DFT results

ordered Ba2Zn0.25Hg0.75O3 (space group P1)
functional: MACE-MPA-0 (machine-learned potential)
cell volume V: 486.9 Å³
number of atoms in the cell: 24
volume per atom: 20.29 Å³

WMoSe6 (space group P4mm)
functional: r2SCAN
cell volume V: 278.7 Å³
number of formula units Z: 1